First-principles data

| compound | space group | functional | result |
|---|---|---|---|
| MnLa2SrO6 | P21/c | r²SCAN+U | cell volume V 549.6 Å³; number of formula units Z 4 |
| ScYS2Br2 | Pmm2 | r²SCAN+rVV10 | cell volume 163.9 Å³; number of atoms in the cell 6 |
| Cs4AgBr3 | Cmmm | vdW-DF2 | volume of the conventional unit cell 807.9 Å³; number of atoms in the cell 16; volume per atom 50.50 Å³ |
| B2NAs | Pmn21 | PET-OMAD-S (machine-learned potential) | unit cell volume 75.25 Å³; number of formula units Z 2; volume per atom 9.406 Å³ |